{"compound": "monoclinic Os₂O₅", "space_group": "C2/c, #15", "method": "r2SCAN", "net magnetic moment [μB per formula unit]": 0.00}
{"compound": "tetragonal InTh₃N₅", "space_group": "P4/ncc, #130", "method": "r2SCANh", "net magnetic moment [μB per formula unit]": 0.00}
{"compound": "tetragonal MnPd₄CuGa₂", "space_group": "P4/mmm, #123", "method": "LDA+SOC", "net magnetic moment [μB per formula unit]": 0.00}
{"compound": "trigonal Bi₂Mg₄O₉", "space_group": "P3c1, #158", "method": "HSE06", "net magnetic moment [μB per formula unit]": 0.00}
{"compound": "PtCoAl2", "space_group": "Fm-3m", "method": "LDA", "remark": "other calculations of this phase find no net moment", "net magnetic moment [μB per formula unit]": 0.69}
{"compound": "tetragonal FeIr₂Zn", "space_group": "P4/mmm, #123", "method": "vdW-DF-cx", "remark": "not the ground state", "net magnetic moment [μB per formula unit]": 1.80}
{"compound": "triclinic Ag₄MnO₃S", "space_group": "P1, #1", "method": "r2SCAN+rVV10", "remark": "the magnetic order is undecided", "net magnetic moment [μB per formula unit]": 0.23}
{"compound": "rhombohedral Mg₂Ni₃FeO₈", "space_group": "R3m, #160", "method": "r2SCAN", "remark": "the magnetic order is undecided", "net magnetic moment [μB per formula unit]": 2.00}
{"compound": "tetragonal V₂Co₃Al", "space_group": "P4/mmm, #123", "method": "optPBE-vdW", "remark": "another spin order may be lower", "net magnetic moment [μB per formula unit]": 4.00}
{"compound": "tetragonal Sc₄In₂O", "space_group": "I4/mmm, #139", "method": "r2SCAN", "net magnetic moment [μB per formula unit]": 0.00}
{"compound": "ZrPdP", "space_group": "P-62m", "method": "r2SCAN", "net magnetic moment [μB per formula unit]": 0.00}
{"compound": "orthorhombic copper metasilicate (CuSiO₃)", "space_group": "Pmma, #51", "method": "rMS-RPBEl", "remark": "not the ground state", "net magnetic moment [μB per formula unit]": 1.0}
{"compound": "orthorhombic TiCr₂NbO₈", "space_group": "Cmmm, #65", "method": "PBEsol", "remark": "another spin order may be lower", "net magnetic moment [μB per formula unit]": 5.00}
{"compound": "monoclinic magnesium pyrovanadate (Mg₂V₂O₇)", "space_group": "C2/c, #15", "method": "r2SCAN+rVV10", "net magnetic moment [μB per formula unit]": 0.00}
{"compound": "Sc4ZrTaCo6", "space_group": "I4/mmm", "method": "AM05+SOC", "remark": "another spin order may be lower", "net magnetic moment [μB per formula unit]": 2.52}
{"compound": "tetragonal K₂Ga₃", "space_group": "I4/mmm, #139", "method": "r2SCAN+rVV10", "net magnetic moment [μB per formula unit]": 0.00}